Calculated properties

At the r²SCAN level, Al1 C4 Si1 Ta6 [P-6m2, No. 187] shows a unit cell volume (12 atoms) of 156.1 Å³.
According to vdW-DF2, In1 Ir2 Zr1 [P4/mmm, No. 123] has a unit cell volume (Z = 1) of 75.51 Å³.
According to HSE06, Ba3 Bi2 Li1 Na2 Sb1 [Amm2, No. 38] has a unit cell volume of 637.0 Å³ and a number of atoms in the cell of 18.
At the r²SCAN level, Li1 Mn1 Te2 [P3m1, No. 156] shows a unit cell volume of 121.9 Å³ and a number of formula units Z of 1.